Calculated properties

Compound & Symmetry & Functional & Remark & Result \\
\hline
Co₃SiGe₂ & P3̄m1 & DFT-LDA & doubtful & conventional cell volume 67.08 Å³; number of formula units Z 1 \\
CoTe2 & Pa-3 & GGA-PBEsol & - & conventional cell volume (12 atoms) 238.9 Å³ \\
Fe₆BSiGe & P6̄ & MACE-MPA-0 (machine-learned potential) & - & conventional cell volume 97.27 Å³; number of formula units Z 1 \\
CsLiCd₃O₄ (cesium lithium cadmium oxide) & Cm & GGA-PBEsol & - & conventional cell volume 283.0 Å³; number of atoms in the cell 18 \\
monoclinic Lu₂O₃ & - & PET-OMat-S (machine-learned potential) & - & conventional cell volume 385.2 Å³; number of atoms in the cell 30 \\
Na4GaBr5 & C2/m & PET-OMat-S (machine-learned potential) & - & conventional cell volume 570.6 Å³; number of formula units Z 2 \\
β-PtO₂ & Pnnm & AM05 & - & conventional cell volume (Z = 2) 64.83 Å³; volume per atom 10.80 Å³ \\
gamma-InSe & R3m & PBE+D3(BJ) & - & conventional cell volume (hexagonal axes) 351.9 Å³; number of formula units Z 6 \\
Sc3IrZn2 & P-3m1 & r2SCAN meta-GGA & - & conventional cell volume (Z = 1) 105.8 Å³ \\
rock-salt SrSe & Fm-3m & DFT-LDA & - & conventional cell volume 229.4 Å³; number of atoms in the cell 8 \\
MgTe (magnesium telluride) & Pmmn & BLYP & - & conventional cell volume 468.4 Å³; number of formula units Z 6; volume per atom 39.03 Å³ \\
ScTiTe₂ (scandium titanium telluride) & P3̄m1 & GGA-PBEsol & - & conventional cell volume 89.28 Å³; number of formula units Z 1 \\
double perovskite NaLa₂TaO₆ & - & CHGNet 0.3.0 (machine-learned potential) & - & conventional cell volume (20 atoms) 284.7 Å³ \\
Pd₂Se₃ (palladium selenide) & Pbcn & r²SCAN+rVV10 & - & conventional cell volume 389.8 Å³; number of formula units Z 4; volume per atom 19.49 Å³ \\
ScTiS (scandium titanium sulfide) & P4/nmm & SOGGA11 & - & conventional cell volume 110.4 Å³; number of formula units Z 2 \\
Pb2ZrNbO6 & P4/mmm & MACE-MPA-0 (machine-learned potential) & - & conventional cell volume 143.7 Å³; number of atoms in the cell 10; volume per atom 14.37 Å³ \\
Zr₂Al₅Ge (zirconium aluminum germanide) & Cmmm & r2SCAN meta-GGA & - & conventional cell volume 277.4 Å³; number of atoms in the cell 16 \\
zinc-blende SiGe & - & PET-OMAD-S (machine-learned potential) & - & conventional cell volume 169.7 Å³; number of formula units Z 4 \\
Li₂Ta₂SeS₃ & P3m1 & GGA-PBEsol & - & conventional cell volume 126.7 Å³; number of formula units Z 1 \\
SrCaPBr & P4/mmm & SevenNet-0 (machine-learned potential) & - & conventional cell volume 115.4 Å³; number of formula units Z 1 \\
intermetallic Mg₂Au₃Al₂ & C2/m & r2SCAN meta-GGA & - & conventional cell volume 253.4 Å³; number of atoms in the cell 14 \\
Rh7Sn & Fm-3m & r2SCAN meta-GGA & - & conventional cell volume (32 atoms) 459.6 Å³ \\
intermetallic V₃Cr₂ & R3̄m & r2SCAN meta-GGA & - & conventional cell volume (hexagonal axes, Z = 3) 185.5 Å³ \\
Ta₂Nb₂GeSi & P4mm & GGA-PBEsol & - & conventional cell volume 98.51 Å³; number of atoms in the cell 6; volume per atom 16.42 Å³ \\